r2SCAN with HSE06 band edges gives an As antisite on the S site (AsS) in CdGaAsS (R3m, #160) (remark: further charges may be stable) an acceptor level (0/1-) above E_v of 0.38 eV and an acceptor level (0/1-) below E_c of 1.01 eV.
r2SCAN+U gives Na3VSiO4(BO3) (P2_1/m, #11) an average Na Bader charge of 0.89 e, an average V Bader charge of 2.28 e, an average Si Bader charge of 3.31 e, an average B Bader charge of 2.39 e and an average O Bader charge of -1.52 e.
AFQMC on cohesion (with the RPA's size correction) gives Ga2AlAsSe3 (Cm, #8) an E_coh (AFQMC) of 3.634 eV atom⁻¹ and a relative correlation contribution to the cohesive energy of 42 %.
HSE06 with spin-orbit coupling where it matters, over all directions predicts that Ba3MgCd5As6 (P31m) has a CBM effective mass of 0.13 m_e.
r2SCAN+rVV10 gives Fm-3m Pt(110) on P4mm PbTiO3(100) a shortest nearest-neighbour distance across the interface of 2.10 Å and an interface dipole Δ of 1.20 eV.
r2SCAN predicts that intermetallic ScZr4Pt5Sn5 (R3m, #160) (remark: metallic, and in good metals electrons carry most of the heat) has a bulk-to-shear modulus ratio of 2.34, a longitudinal sound velocity of 4.65 km/s, a transverse acoustic velocity of 2.43 km/s, a mean sound speed of 2.72 km/s, a T_Debye of 290 K and a minimum phonon thermal conductivity of 0.68 W/mK.
r2SCAN gives zinc-blende AlAs (F-43m) (remark: signs depend on the cell's orientation) an electrooptic constant r41 of -0.96 pm/V.
PBEsol predicts that the (100) Si7C surface (I-42m, #121) (slab thickness = 10.3 Å) has a surface ionization potential of 4.77 eV.